Within G0W0 with the Bethe-Salpeter equation (from r2SCAN), Bi3SbO7 in P-1 is found to have an energy of the lowest direct exciton by G0W0 and the Bethe-Salpeter equation of 3.63 eV and a calculated binding energy of the exciton that the optical gap counts of 0.32 eV. Within G0W0 with the Bethe-Salpeter equation (from r2SCAN), ordered Ta₀.₅Nb₀.₅O₂ in C2/m, no. 12 is found to have an energy of the lowest direct exciton by G0W0 and the Bethe-Salpeter equation of 0.88 eV and a calculated binding energy of the exciton that the optical gap counts of 0.24 eV.